Task: estimate the PET-OMAD-S (machine-learned potential) result for ZrHf₂CuN [P4/mmm].
Answer: unit-cell volume 81.50 Å³, number of atoms in the cell 5 and volume per atom 16.30 Å³

Q: What does r2SCAN+rVV10 give for C₁₂H₁₆FeN₆O₂S₂ [P1̄]?
A: The unit-cell volume is 386.1 Å³ and the number of atoms in the cell is 39.

Q: What does DFT (r2SCAN) give for Sr₄N₂ClF [R3̄m]?
A: The unit-cell volume (hexagonal axes, 24 atoms) is 500.9 Å³ and the volume per atom is 20.87 Å³.

Task: estimate the DFT (r2SCAN) result for CrB-type ScGa.
Answer: unit-cell volume 159.4 Å³, number of formula units Z 4 and volume per atom 19.92 Å³

Q: What does DFT (r2SCAN) give for InNiSb [F4̄3m]?
A: The unit-cell volume is 241.0 Å³ and the number of formula units Z is 4.

Q: What does DFT (r2SCAN) give for Np₂PH₂Te [P3̄m1]?
A: The unit-cell volume is 108.7 Å³ and the number of formula units Z is 1.

Task: estimate the DFT (r2SCAN) result for NbHf₂O₆ [P4₂/mnm].
Answer: unit-cell volume 220.4 Å³ and number of formula units Z 2

Task: estimate the WC result for Ca₃PBr₃ [Pm3̄m].
Answer: unit-cell volume (7 atoms) 196.3 Å³